With MACE-MPA-0 (machine-learned potential), we obtain for In2FeAlO6 (C2/m) a cell volume (20 atoms) of 230.3 Å³.
Calculations on MgAsS3 (C2/m) with DFT (r2SCAN) yield a conventional cell volume of 455.4 Å³, a number of formula units Z of 4 and a volume per atom of 22.77 Å³.
With DFT (r2SCAN), we obtain for TbFe3B2 (P6/mmm, no. 191) a volume of the unit cell of 70.68 Å³, a number of formula units Z of 1 and a volume per atom of 11.78 Å³.
Calculations on TiMo5Co4Si6 (Amm2, no. 38) with SevenNet-l3i5 (machine-learned potential) yield a volume of the unit cell of 423.9 Å³, a number of formula units Z of 2 and a volume per atom of 13.25 Å³.
With DFT-PBE, we obtain for YMoNi11 (Imm2) a cell volume of 320.6 Å³ and a number of formula units Z of 2.
With DFT-PBEsol, we obtain for PdAl3 (Pnma, no. 62) a unit cell volume (Z = 4) of 258.0 Å³.
Calculations on Zr2Ni3Si4 (P-3m1, no. 164) with DFT (r2SCAN) yield a volume of the unit cell (Z = 1) of 138.6 Å³.
With PET-OMAD-S+D3(BJ) (machine-learned potential), we obtain for Cd4HgTeSSe3 (Pm, no. 6) a conventional cell volume of 553.9 Å³ and a number of atoms in the cell of 20.